DFT-HSE06 gives Sn in place of Si at the interface of MoSi2(001) on Si(110) (1.59×10¹⁴ per cm²) (remark: an idealized interface; the same calculation in r2SCAN failed its lab check) a ΔΦ_Bn (doped − undoped) of -0.08 eV. DFT-HSE06 gives ErAs(001)/GaAs(001) interface with As termination and C substituted for As (1.56×10¹⁴ per cm²) (remark: the Fermi level reaches a band edge; a coarse k-mesh; an idealized interface; the same calculation in r2SCAN failed its lab check on Si and Ge) a ΔΦ_Bn (doped − undoped) of 0.02 eV. DFT-r2SCAN predicts that Ge in place of Si at the interface of C49-TiSi2(021) on Si(110) (0.6×10¹⁴ per cm²) (remark: an idealized interface; this method failed its lab check) has a ΔΦ_Bn (doped − undoped) of 0.00 eV.